1. HfVSe2Te2 in P3m1, at 1.5 GPa: PBEsol+DMFT electronic heat capacity coefficient γ 38.502 mJ/(mol K²)
2. tetragonal YC2: r²SCAN heat capacity at constant pressure at 300 K 57.0 J/(mol K), specific heat at 300 K 0.506 J/(g K), electrons part of heat capacity 0.6 J/(mol K)
3. SeO2 in P212121: r2SCAN+rVV10 vibrational entropy (50 K) 7.8 J/(mol K), vibrational entropy (100 K) 21.9 J/(mol K), vibrational entropy (200 K) 48.0 J/(mol K), vibrational entropy (298 K) 68.7 J/(mol K), vibrational entropy (600 K) 113.1 J/(mol K), vibrational entropy (1000 K) 149.1 J/(mol K) [experiment: SeO2 (tetragonal, P42/mbc): standard entropy = 66.7 J/(mol K) (298 K)]
4. In4Sn in C2/m: r²SCAN cohesive energy 2.53 eV/atom, states at Fermi level 0.43 per eV per atom, unenhanced Sommerfeld coefficient 5.05 mJ/(mol K²), density 7.20 g/cm³, formation energy with spin-orbit coupling 0.045 eV/atom